IrC (space group P6_3/mmc) / rMS-RPBEl / unit cell volume 40.15 Å³ / number of formula units Z 2
RbLa2CuS6 (space group C2/m) / r²SCAN+rVV10 / volume of the conventional unit cell (Z = 4) 1001 Å³
Li3Sc3ZrS8 (space group R-3m) / DFT-r2SCAN / unit cell volume (hexagonal axes) 866.2 Å³ / number of atoms in the cell 45 / volume per atom 19.25 Å³
Y2ScGaN4 (space group Pmm2) / MACE-MPA-0 (machine-learned potential) / cell volume 102.3 Å³ / number of formula units Z 1
SrSnS2 (space group R-3m) / DFT-r2SCAN / unit-cell volume (hexagonal axes) 317.9 Å³ / number of atoms in the cell 12
indium suboxide (In2O) (space group Pn-3m) / PET-OMAD-S (machine-learned potential) / unit cell volume (6 atoms) 128.6 Å³
MgGa2Te4 (space group Ama2) / DFT-PBEsol / volume of the unit cell 883.7 Å³ / number of formula units Z 4
AgCuHgSiTe4 (space group I-4) / DFT-PBEsol / unit-cell volume 461.7 Å³ / number of formula units Z 2
Fe5Ga (space group Cmmm) / DFT-HSE06 / volume of the conventional unit cell 152.8 Å³ / number of atoms in the cell 12
Mg2Pb (space group Fm-3m) / PET-OMat (a learned potential that was trained on PBE), at its own relaxed structure and not DFT's / volume of the conventional unit cell (Z = 4) 330.4 Å³ / volume per atom 27.53 Å³
Pd7Ge4 (space group Imm2) / DFT-r2SCAN / cell volume (22 atoms) 339.8 Å³ / volume per atom 15.44 Å³
GeZrO4 (space group Cmmm) / MACE-MPA-0 (machine-learned potential) / volume of the conventional unit cell 138.4 Å³ / number of formula units Z 2 / volume per atom 11.53 Å³
Y2S2Te (space group Immm) / PET-OMat-S (machine-learned potential) / cell volume (10 atoms) 304.4 Å³
silicon carbide (SiC) (space group P-3m1) / DFT (LDA) / unit cell volume (Z = 4) 83.96 Å³ / volume per atom 10.50 Å³
LaCdZnAl2 (space group I-4m2) / PET-MAD-S 1.6 (machine-learned potential) / cell volume V 212.9 Å³ / number of formula units Z 2 / volume per atom 21.29 Å³
CrRu2Ir6 (space group C2/m) / DFT-HSE06 / cell volume (Z = 2) 243.8 Å³
Ti3VAl2 (space group Cmmm) / DFT-r2SCAN / unit cell volume 380.2 Å³ / number of formula units Z 4
Zn3Be2O5 (space group Pmmm) / DFT-r2SCAN / volume of the conventional unit cell 96.40 Å³ / number of atoms in the cell 10 / volume per atom 9.640 Å³
La2Y2O4I3Br (space group I4mm) / r²SCAN+D3(BJ) / unit-cell volume 584.6 Å³ / number of atoms in the cell 24
Pd2AuIn (space group P4/mmm) / DFT (LDA) / conventional cell volume 63.43 Å³ / number of formula units Z 1
ZrPtPdIn (space group Imm2) / DFT-HSE06 / cell volume V (Z = 2) 142.8 Å³
Sn2CSi (space group P3m1) / DFT-PBE / cell volume (4 atoms) 87.45 Å³ / volume per atom 21.86 Å³
Sc3AuN (space group Pm-3m) / DFT-r2SCAN / conventional cell volume 84.20 Å³ / number of atoms in the cell 5
In3Ga2B2As7 (space group R3m) / GFN1-xTB (tight binding) / unit cell volume (hexagonal axes) 917.0 Å³ / number of atoms in the cell 42